Simulation summary

* scheelite-type BaWO4 (I4_1/a, #88): DFT-r2SCAN mean linear thermal expansion coefficient at 300 K 11.48 10⁻⁶/K, mean Grüneisen parameter at 300 K 1.140, heat capacity at constant pressure at 300 K 117.42 J/(mol K), entropy at 298.15 K 153.84 J/(mol K); vs measured: linear thermal expansion coefficient = 23 10⁻⁶/K (tetragonal, along c), heat capacity = 133.8 J/(mol K) (298 K), standard entropy = 152 J/(mol K) (tetragonal)
* La2InGa2 (P4/mbm): DFT-r2SCAN energy above hull 42 meV/atom, cohesive energy 3.90 eV/atom, states at Fermi level 0.70 per eV per atom, unenhanced Sommerfeld coefficient 8.25 mJ/(mol K²), density 6.66 g/cm³
* Ba2ZnBiAs (Cmc21): r²SCAN+rVV10 energy above hull 62 meV/atom, cohesive energy 3.34 eV/atom, states at Fermi level 0.01 per eV per atom, unenhanced Sommerfeld coefficient 0.10 mJ/(mol K²), density 6.11 g/cm³, formation energy with spin-orbit coupling -0.991 eV/atom
* HfCoGe (Pnma, #62), ε_biax = +2.4% in the (001) plane: PBEsol+DMFT electronic heat capacity coefficient γ 7.263 mJ/(mol K²)